Simulation summary

- ordered Hg$_{0.5}$Cd$_{0.5}$F$_3$ (R-3): r2SCAN nearest neighbours (Hg–F) 2.08 Å, nearest neighbours (Cd–F) 2.21 Å
- Ga$_2$AuTi (Cmcm): r2SCAN nearest neighbours (Au–Ga) 2.68 Å, nearest neighbours (Ti–Ga) 2.75 Å
- Sn$_4$In$_5$Mg (P4/mmm): r2SCAN nearest neighbours (Mg–Sn) 3.06 Å, nearest neighbours (In–In) 3.14 Å, nearest neighbours (In–Sn) 3.22 Å
- Mo3Fe3C (Fd-3m): r2SCAN nearest neighbours (Mo–C) 2.12 Å, nearest neighbours (Fe–Fe) 2.41 Å
- HgAg$_2$GeSe$_2$S$_2$ (C2): r2SCAN+rVV10 nearest neighbours (Ge–S) 2.22 Å, nearest neighbours (Ge–Se) 2.39 Å, nearest neighbours (Ag–S) 2.47 Å, nearest neighbours (Hg–Se) 2.62 Å
- Nb$_5$Ti$_5$Ge$_6$ (Amm2): r2SCAN nearest neighbours (Ti–Ti) 2.57 Å, nearest neighbours (Nb–Ge) 2.62 Å, nearest neighbours (Ti–Ge) 2.62 Å
- SnZnPt$_2$Ba (I-4m2): r2SCAN nearest neighbours (Pt–Sn) 2.67 Å, nearest neighbours (Pt–Zn) 2.67 Å, nearest neighbours (Ba–Pt) 3.46 Å
- Sn$_2$AuAs$_3$ (Cc): r2SCAN+rVV10 nearest neighbours (Au–As) 2.49 Å, nearest neighbours (Sn–As) 2.61 Å